At the r²SCAN level, ScMg₂Zn (space group Cmcm, no. 63) shows a convex hull distance ΔE_hull of 59 meV per atom, an atomization energy per atom of 2.38 eV/atom, a Fermi-level density of states of 0.56 per eV per atom, a band-structure Sommerfeld coefficient γ_band of 5.24 mJ/(mol K²) and a mass per unit volume of 3.32 g/cm^3.